{"formula": "Ta2NbS6", "sg": "P-31m", "xc": "vdW-DF-cx", "interlayer sliding barrier [meV Å⁻²]": 3.67, "interlayer sliding barrier (at the harder gap if there are two) [meV Å⁻²]": 3.67}
{"formula": "Cs2La2S3", "sg": "R-3m", "xc": "rev-vdW-DF2", "interlayer sliding barrier [meV Å⁻²]": 0.02, "interlayer sliding barrier (at the harder gap if there are two) [meV Å⁻²]": 0.02}
{"formula": "Ba4Cu", "sg": "Cmce", "xc": "r²SCAN+rVV10", "interlayer sliding barrier [meV Å⁻²]": 7.86, "interlayer sliding barrier (at the harder gap if there are two) [meV Å⁻²]": 7.86}
{"formula": "Zr5P2Te4", "sg": "R-3m", "xc": "r²SCAN+rVV10", "interlayer sliding barrier [meV Å⁻²]": 1.83, "interlayer sliding barrier (at the harder gap if there are two) [meV Å⁻²]": 1.83}
{"formula": "Ga2Se5", "sg": "C2/m", "xc": "r²SCAN+rVV10", "interlayer sliding barrier [meV Å⁻²]": 1.47, "interlayer sliding barrier (at the harder gap if there are two) [meV Å⁻²]": 1.47}
{"formula": "orthorhombic germanium(II) sulfide", "sg": "Pnma", "xc": "r²SCAN+D4", "interlayer sliding barrier [meV Å⁻²]": 7.50, "interlayer sliding barrier (at the harder gap if there are two) [meV Å⁻²]": 7.50}
{"formula": "Cr3Nb5Se20", "sg": "Pm", "xc": "r²SCAN+rVV10", "interlayer sliding barrier [meV Å⁻²]": 5.10, "interlayer sliding barrier (at the harder gap if there are two) [meV Å⁻²]": 5.10}
{"formula": "Sr2LaN2", "sg": "R-3m", "xc": "r²SCAN+rVV10", "interlayer sliding barrier [meV Å⁻²]": 0.58, "interlayer sliding barrier (at the harder gap if there are two) [meV Å⁻²]": 0.58}
{"formula": "GaAlS3", "sg": "P-3m1", "xc": "r²SCAN+rVV10", "interlayer sliding barrier [meV Å⁻²]": 1.30, "interlayer sliding barrier (at the harder gap if there are two) [meV Å⁻²]": 1.35}
{"formula": "platinum ditelluride", "sg": "P-3m1", "xc": "vdW-DF3-opt2", "interlayer sliding barrier [meV Å⁻²]": 11.85, "interlayer sliding barrier (at the harder gap if there are two) [meV Å⁻²]": 11.85}
{"formula": "Gd2Te5", "sg": "Cmcm", "xc": "r²SCAN+rVV10", "interlayer sliding barrier [meV Å⁻²]": 4.04, "interlayer sliding barrier (at the harder gap if there are two) [meV Å⁻²]": 4.04}